First-principles data

beta-lithium orthotantalate, tantalum self-interstitial by r2SCAN with HSE06 band edges => transition level above valence band (+1/0) 4.88 eV, transition level below conduction band (+1/0) 1.33 eV, transition level above valence band (-2/-3) 5.80 eV, transition level below conduction band (-2/-3) 0.41 eV